Simulation summary

| formula | space group | functional | result | measured |
|---|---|---|---|---|
| Mg₂SiS₄ | I-42m, no. 121 | DFT (PBE) | D_calc 2.03 g/cm³; energy of cohesion 3.93 eV/atom | - |
| tantalum vanadium boride Ta₄VB₄ | C2/m, no. 12 | DFT (PBE) | D_calc 12.96 g/cm³; E_compound − E_competing phases 59 meV atom⁻¹; energy of cohesion 7.72 eV/atom; DOS at EF 0.27 per eV per atom | - |
| calcium gold germanide CaAuGe | P6₃/mmc, no. 194 | r2SCAN meta-GGA | D_calc 7.63 g/cm³; energy of cohesion 3.85 eV/atom; DOS at EF 0.405 per eV per atom | - |
| Sc₂HfO₄S | P6₃/mmc, no. 194 | DFT (PBE) | D_calc 5.93 g/cm³; E_compound − E_competing phases 43 meV atom⁻¹; energy of cohesion 6.93 eV/atom | - |
| NaLaAu2Ge2 | P-3m1 | DFT (PBE) | D_calc 8.97 g/cm³; E_compound − E_competing phases 61 meV atom⁻¹; energy of cohesion 3.68 eV/atom; DOS at EF 0.48 per eV per atom | - |
| KCuO₂ (potassium cuprate(III)) | C2/m, no. 12 | DFT (PBEsol) | D_calc 3.837 g/cm³; mean NN distance 2.044 Å; lattice constant a 7.462 Å; unit cell dimension b 2.790 Å; lattice constant c 6.629 Å; interaxial angle β in the conventional cell 122.4 deg | - |
| ScCuSn intermetallic | P6₃mc, no. 186 | r2SCAN+rVV10 | D_calc 6.68 g/cm³; E_compound − E_competing phases 12 meV atom⁻¹; energy of cohesion 4.55 eV/atom; DOS at EF 0.15 per eV per atom | - |
| YPd₃Be₂ intermetallic | P6/mmm, no. 191 | r2SCAN meta-GGA | D_calc 7.90 g/cm³; E_compound − E_competing phases 9 meV atom⁻¹; DOS at EF 0.39 per eV per atom | - |
| lithium chromium oxide Li₂CrO₃ | Cm, no. 8 | r2SCAN+U | D_calc 3.74 g/cm³; E_compound − E_competing phases 143 meV atom⁻¹ | - |
| CsCl-type LiAg | - | DFT (PBE) | D_calc 5.95 g/cm³; E_compound − E_competing phases -35 meV atom⁻¹; energy of cohesion 2.29 eV/atom; DOS at EF 0.29 per eV per atom | density = 5.99 g/cm³ (CsCl type) |
| MoZrTiN3 | I4mm | DFT (PBEsol) | D_calc 7.362 g/cm³; mean NN distance 2.108 Å; lattice constant a 3.090 Å; lattice constant c 13.09 Å; average of the 6 shortest interatomic distances from the Mo site 2.196 Å | - |
| lithium cobalt oxide LiCo₃O₄ | Cmmm, no. 65 | r2SCAN+U | D_calc 5.54 g/cm³ | - |
| Cr₂O₅ (dichromium pentoxide) | C2/c, no. 15 | r2SCAN meta-GGA | D_calc 4.58 g/cm³; energy of cohesion 4.76 eV/atom; DOS at EF 0.375 per eV per atom | - |
| Cd₅Te₄I₂ | P-3m1, no. 164 | optB86b-vdW | D_calc 5.52 g/cm³; E_compound − E_competing phases 152 meV atom⁻¹; DOS at EF 0.35 per eV per atom | - |
| dolomite-type barium titanium borate | - | r2SCAN meta-GGA | D_calc 4.18 g/cm³; E_compound − E_competing phases -9 meV atom⁻¹; energy of cohesion 6.67 eV/atom | - |
| calcium beryllium fluoride CaBe₂F₆ | C2/c, no. 15 | DFT (PBE) | D_calc 2.31 g/cm³; E_compound − E_competing phases 35 meV atom⁻¹; energy of cohesion 5.27 eV/atom | - |
| MgBr2 | Fd-3m | r2SCAN+rVV10 | D_calc 3.85 g/cm³; E_compound − E_competing phases -928 meV atom⁻¹; energy of cohesion 3.30 eV/atom | MgBr2 (P-3m1): density = 3720 kg/m³ (298 K), cohesive energy = 214 kcal/mol (298 K) |
| LaCo₃ intermetallic | C2/m, no. 12 | r2SCAN meta-GGA | D_calc 8.18 g/cm³; E_compound − E_competing phases 96 meV atom⁻¹; energy of cohesion 4.47 eV/atom; DOS at EF 0.70 per eV per atom | - |
| Li₂CdSiSe₂S₂ | Pmn2₁, no. 31 | r2SCAN meta-GGA | D_calc 3.48 g/cm³; E_compound − E_competing phases -4 meV atom⁻¹; energy of cohesion 3.54 eV/atom | - |
| Mn₄NI₅ | I-4, no. 82 | r2SCAN+U+rVV10 | D_calc 4.48 g/cm³ | - |
| CeGa2 | P6/mmm | r2SCAN meta-GGA | D_calc 6.83 g/cm³; E_compound − E_competing phases 11 meV atom⁻¹; energy of cohesion 3.94 eV/atom | - |
| sodium beryllium nitride NaBeN | P4/nmm, no. 129 | r2SCAN+rVV10 | D_calc 2.77 g/cm³; E_compound − E_competing phases 80 meV atom⁻¹; energy of cohesion 3.98 eV/atom | - |
| titanium tantalum mercury fluoride Ti₂Ta₃HgF₂ | C2/m, no. 12 | r2SCAN+rVV10 | D_calc 11.00 g/cm³; E_compound − E_competing phases 102 meV atom⁻¹; energy of cohesion 5.84 eV/atom; DOS at EF 0.72 per eV per atom | - |
| calcium iridium zinc germanide CaIr₄Zn₂Ge₂ | Immm, no. 71 | r2SCAN meta-GGA | D_calc 12.34 g/cm³; E_compound − E_competing phases 117 meV atom⁻¹; energy of cohesion 4.99 eV/atom; DOS at EF 0.30 per eV per atom | - |